First-principles data

r2SCAN+rVV10 predicts that rhombohedral Bi₂Se₃ (space group R-3m) has a calculated density of 7.48 g/cm^3 and a cohesive energy per atom of 3.08 eV atom⁻¹. Experimentally, it has a density of 7.51 g/cm³ (tetradymite) and a cohesive energy of 2.62 eV per atom (heats of formation). r²SCAN predicts that monoclinic Ni₂CoB₂ (space group C2/m) has a calculated density of 7.94 g/cm^3 and a cohesive energy per atom of 5.55 eV atom⁻¹. r²SCAN gives orthorhombic Ti₃CrO₈ (space group Cmmm) a calculated density of 4.41 g/cm^3, an E_compound − E_competing phases of 50 meV per atom and a cohesive energy per atom of 6.35 eV atom⁻¹. r²SCAN gives tetragonal TiBa₃S₅ (space group I4/mcm) a calculated density of 4.10 g/cm^3, an E_compound − E_competing phases of -6 meV per atom and a cohesive energy per atom of 5.04 eV atom⁻¹. r²SCAN predicts that rhombohedral CsGeI₃ (space group R3m) has a calculated density of 4.37 g/cm^3 and a cohesive energy per atom of 2.60 eV atom⁻¹. r²SCAN predicts that NaLaS4 (space group C2) has a calculated density of 3.34 g/cm^3, an E_compound − E_competing phases of 41 meV per atom and a cohesive energy per atom of 4.19 eV atom⁻¹. r2SCAN+rVV10 gives tetragonal NaSbBr₆ (space group P4₂/m) a calculated density of 4.20 g/cm^3, an E_compound − E_competing phases of -21 meV per atom and a cohesive energy per atom of 2.41 eV atom⁻¹. vdW-DF-cx gives tetragonal antiperovskite Li₂OHCl a calculated density of 1.91 g/cm^3 and an E_compound − E_competing phases of 7 meV per atom. r2SCAN+U gives monoclinic UFeSr₂O₆ (space group P2₁/c) a calculated density of 6.68 g/cm^3. GGA-PBEsol gives rhombohedral AgLiB₂ (space group R3m) a calculated density of 5.14 g/cm^3 and a DOS(EF) of 0.24 per eV per atom. r²SCAN predicts that rhombohedral SrB₂S₄ (space group R-3) has a calculated density of 2.49 g/cm^3, an E_compound − E_competing phases of 13 meV per atom and a cohesive energy per atom of 4.80 eV atom⁻¹. GGA-PBE predicts that Gd2CSe (space group R-3m) has a calculated density of 8.02 g/cm^3, an E_compound − E_competing phases of -44 meV per atom, a cohesive energy per atom of 5.58 eV atom⁻¹ and a DOS(EF) of 0.05 per eV per atom.